When the CoAs$_2$O$_6$ (10$\bar{1}$1) surface (space group P$\bar{3}$1m, no. 162) (thickness t = 6.1 Å) is calculated with HSE06 hybrid DFT (remark: not the ground state), the magnetization M is 0.33 Bohr magnetons per atom.
We ran DFT (PBEsol) on the MnAlB (010) surface (space group C2/m, no. 12) (thickness t = 5.8 Å) and found that its surface energy per unit area is 2.68 J/m².
We ran r2SCAN meta-GGA on TiNb$_5$C$_4$ (space group C2/m, no. 12) and found that its titanium 3d density of states at the Fermi energy per eV per titanium atom is 0.39, its niobium 4d density of states at the Fermi energy per eV per niobium atom is 0.59 and its carbon 2p density of states at the Fermi energy per eV per carbon atom is 0.077.
When C$_2$H$_7$N$_3$O$_2$ (space group P$\bar{1}$, no. 2) is calculated with rev-vdW-DF2, the CBM effective mass is 3.57 m_e.
We ran HSE06 hybrid DFT on Rb$_2$UO$_2$Cl$_4$·2H$_2$O (space group P$\bar{1}$, no. 2) and found that its calculated min. direct gap is 4.27 eV, its calculated band gap including spin-orbit coupling is 3.94 eV and its calculated minimum vertical band gap in the presence of SOC is 3.97 eV.
We ran r2SCAN with HSE06 band edges on the Si(001)–Zr$_3$Si$_2$ interface, with In segregated at the interface (remark: this method failed its lab check) and found that its Φ$_{Bn}$ is 0.23 eV and its Φ$_{Bp}$ is 0.89 eV.
We ran Stillinger-Weber (force field) on Hg$_6$TeS$_5$ (space group P31m, no. 157) and found that its bulk modulus B$_0$ is 63 GPa.
We ran r2SCAN meta-GGA on Sc6C2AsSe3 (space group C2/m) and found that its electric field gradient (EFG) V$_{zz}$ at carbon nuclei is -0.54 ×10²¹ V/m², its asymmetry parameter η of the C EFG tensor is 0.01, its electric field gradient (EFG) V$_{zz}$ at arsenic nuclei is -1.15 ×10²¹ V/m², its asymmetry parameter η of the As EFG tensor is 0.45, its magnitude of C$_Q$(As) is 8.63 MHz and its highest As NQR frequency is 4.46 MHz.
We ran r2SCAN+rVV10 on K$_2$AgVSe$_4$ (space group Fddd, no. 70) and found that its electric field gradient (EFG) V$_{zz}$ at potassium nuclei is 0.71 ×10²¹ V/m², its asymmetry parameter η of the K EFG tensor is 0.20, its magnitude of C$_Q$(K) is 1.04 MHz, its highest K NQR frequency is 0.524 MHz, its electric field gradient (EFG) V$_{zz}$ at silver nuclei is -4.67 ×10²¹ V/m² and its asymmetry parameter η of the Ag EFG tensor is 0.22.
We ran r2SCAN meta-GGA on Rb$_2$Li$_2$SiO$_4$ (space group P$\bar{1}$, no. 2) (T = 300 K) and found that its heat-carrier mean free path (median) is 12 nm, its median v$_g$ of heat-carrying phonons is 2.5 km s⁻¹ and its thermal-conductivity-weighted median phonon lifetime is 5.1 ps.
When Mg$_3$Si$_2$ (space group P4/mbm, no. 127) is calculated with r2SCAN meta-GGA, the electric field gradient (EFG) V$_{zz}$ at silicon nuclei is 1.18 ×10²¹ V/m² and the asymmetry parameter η of the Si EFG tensor is 0.75.
We ran HSE06 hybrid DFT on CsNaCdS$_2$ (space group I$\bar{4}$m2, no. 119) and found that its calculated min. direct gap is 2.76 eV and its calculated band gap including spin-orbit coupling is 2.75 eV.
When BaCaVF$_6$ (space group P$\bar{3}$1c, no. 163) is calculated with r2SCAN+U, the mean net atomic charge of Ba from Bader analysis is 1.76 e, the mean net atomic charge of Ca from Bader analysis is 1.67 e, the mean net atomic charge of V from Bader analysis is 1.61 e and the mean net atomic charge of F from Bader analysis is -0.84 e.
We ran HSE06 + SOC on Bi$_2$Cu$_2$O$_2$SeS (space group P4mm, no. 99) and found that its undoped conductivity σ along lattice vector a divided by scattering time τ at 600 K is 0.0034 ×10¹⁸ per Ω m s, its undoped conductivity σ along lattice vector a divided by scattering time τ at 900 K is 0.098 ×10¹⁸ per Ω m s, its undoped electrical conductivity over relaxation time along the c axis at 600 K is 0.0010 ×10¹⁸ per Ω m s and its undoped electrical conductivity over relaxation time along the c axis at 900 K is 0.022 ×10¹⁸ per Ω m s.
When Ti3Ni2Pd2As4 (space group Pm) is calculated with r2SCAN meta-GGA, the occupation n_3d per Ti atom is 2.9, the occupied Ti 3d band center relative to the Fermi level is -2.28 eV, the occupation n_3d per Ni atom is 8.9, the occupied Ni 3d band center relative to the Fermi level is -2.32 eV, the occupation n_4d per Pd atom is 9.2 and the occupied Pd 4d band center relative to the Fermi level is -3.79 eV.
When the (110) surface of Al4CON2 (space group I-42m) (ending in Al2N2 over Al2CO, from the bulk band edges) is calculated with r2SCAN meta-GGA, the surface electron affinity (EA) is 2.87 eV.
When Rb$_3$AsSe$_{16}$ (space group Fd$\bar{3}$, no. 203) is calculated with r2SCAN+rVV10, the formation energy per atom is -0.41 eV/atom.
When BiTeSe (space group C2/m, no. 12) is calculated with HSE06 + SOC, the thermopower of the undoped material at room temperature assuming DOS-proportional scattering is 204 uV/K, the thermopower of the undoped material at 600 K assuming DOS-proportional scattering is 44 uV/K and the thermopower of the undoped material at 900 K assuming DOS-proportional scattering is 15 uV/K.
We ran HSE06 hybrid DFT on W on Ta's site in Ba4Ta2O9 (space group P63/m) and found that its donor level (1+/0) above E$_v$ is 4.05 eV, its donor level (1+/0) below E$_c$ is 1.54 eV, its acceptor level (0/1-) above E$_v$ is 4.63 eV and its acceptor level (0/1-) below E$_c$ is 0.96 eV.
We ran r2SCAN meta-GGA on Nd$_2$MgSnO$_6$ (space group P2$_1$/c, no. 14) and found that its highest phonon frequency ω$_{max}$ is 660 cm-1, its highest zone-centre LO frequency is 655 cm-1, its DOS-weighted average phonon frequency ω$_{av}$ is 331 cm-1, its Debye temperature from the mean phonon frequency is 635 K, its widest gap in the phonon density of states is 11 cm-1 and its zero-point energy correction is 61.6 meV per atom.
We ran r2SCAN+rVV10 with HSE06 band edges on P63/mmc WS2(0001) on R-3m Ca2Pt3O8(0001) and found that its VBM of the film relative to the substrate is -0.03 eV and its CBM of the film relative to the substrate is -1.49 eV.
When CuInTc$_2$O$_6$ (space group R3, no. 146) is calculated with r2SCAN+U, the largest atomic magnetic moment is 1.58 μB, the magnetization is 0.00 T and the ferromagnetic stabilization energy relative to the lowest competing magnetic order is -156 meV per magnetic atom.
When AgInTeSe (space group Cc, no. 9) (T = 300 K) is calculated with r2SCAN+rVV10, the ω at 50% κ$_{ph}$ accumulation is 19 cm-1 and the ω at 90% κ$_{ph}$ accumulation is 74 cm-1.
When ZrCo$_4$Ge$_6$ (space group I$\bar{4}$2m, no. 121) is calculated with r2SCAN meta-GGA, the D(E$_F$) is 0.44 per eV per atom.